DFT results

- ZrSi2O6 [C2/c], F replacing O, site 8f at 0.14 0.26 0.21: r2SCAN with HSE06 band edges (remark: further charges may be stable) transition level above valence band (+1/0) 4.62 eV, transition level below conduction band (+1/0) 2.16 eV
- BaSrO2 [R-3m], N replacing O: r2SCAN with HSE06 band edges transition level above valence band (+3/+2) 0.69 eV, transition level below conduction band (+3/+2) 3.31 eV, transition level above valence band (+2/+1) 1.08 eV, transition level below conduction band (+2/+1) 2.92 eV, transition level above valence band (+1/0) 1.34 eV, transition level below conduction band (+1/0) 2.66 eV